{"formula": "Hf2CuAl", "sg": "P4/mmm, tetragonal", "xc": "PBEsol", "remark": "doubtful", "intraband plasma frequency ωp (E ∥ c) [eV]": 3.318, "out-of-plane (c-axis) ρλ product [10⁻¹⁶ Ω m²]": 28.45}